Calculated properties

Compound & Space group & Case & Functional & Result \\
\hline
YNbO₄ (yttrium niobate) & I4₁/amd & shear strain of +1.5% between the [100] and [001] directions & r²SCAN+D3(BJ)-ATM & average high-frequency dielectric constant 3.770; polarization-averaged long-wavelength refractive index 1.942 \\
Nb3B4 & Immm & (010) surface, 6.6 Å film & DFT (r2SCAN) & mean density of states in a window of roughly ±0.2 eV centred on EF 0.575 states/eV per atom \\